At the DFT (r2SCAN) level, Y3Ti2Al9 (Immm) shows a Néel temperature TN of 126 K, a mean-field critical temperature of 301 K and a magnon energy bandwidth of 148 meV.
According to r2SCAN+U, manganese hexafluorozirconate (R-3) has a Néel temperature TN of 2.1 K, a mean-field critical temperature of 2.7 K, a θCW of -4.2 K, a magnon energy bandwidth of 0.36 meV, a speed of the fastest magnons of 0.26 km/s and a minimum spin-wave velocity of 0.20 km/s.
At the DFT (r2SCAN) level, Sr3IO7 (Cm) shows a Néel temperature TN of 1.4 K, a mean-field critical temperature of 3.6 K, a θCW of -2.5 K, a magnon energy bandwidth of 2.1 meV, a speed of the fastest magnons of 1.8 km/s and a minimum spin-wave velocity of 0.29 km/s.
At the r2SCAN+U+rVV10 level, RbFe2AuCl8 (P-1) shows a Néel temperature TN of 21 K, a mean-field critical temperature of 32 K, a θCW of -41 K, a magnon energy bandwidth of 3.7 meV, a speed of the fastest magnons of 2.5 km/s and a minimum spin-wave velocity of 0.45 km/s.
According to DFT (r2SCAN), Ca4Fe3CrO10 (P21/c) has a Néel temperature TN of 334 K, a mean-field critical temperature of 728 K, a θCW of -698 K, a magnon energy bandwidth of 95 meV, a speed of the fastest magnons of 26 km/s and a minimum spin-wave velocity of 10 km/s.
At the DFT (r2SCAN) level, Ba3CaOs2O9 (P-3m1) shows a Néel temperature TN of 429 K, a mean-field critical temperature of 799 K, a θCW of -949 K, a magnon energy bandwidth of 162 meV, a speed of the fastest magnons of 60 km/s and a minimum spin-wave velocity of 49 km/s.
At the DFT (r2SCAN) level, Ba3CaRuO6 (R-3c) shows a Néel temperature TN of 4.2 K, a mean-field critical temperature of 7.4 K, a θCW of -13 K, a magnon energy bandwidth of 2.2 meV, a speed of the fastest magnons of 1.6 km/s and a minimum spin-wave velocity of 0.72 km/s.